## Pd2Si (I4/mmm, No. 139)
PBEsol+DMFT results
γel: 3.921 mJ/(mol K²)
experimental value: Pd2Si (P-62m): Sommerfeld coefficient = 1.659 mJ/(mol K²) (low-temperature specific heat)

## ReO2Cl3 (Pnnm, No. 58)
r2SCAN+rVV10 results
CV,m at 50 K: 40.2 J/(mol K)
CV,m at 100 K: 75.0 J/(mol K)
CV,m at 200 K: 109.8 J/(mol K)
CV,m at 298 K: 124.2 J/(mol K)
CV,m at 600 K: 140.4 J/(mol K)
CV,m at 1000 K: 145.8 J/(mol K)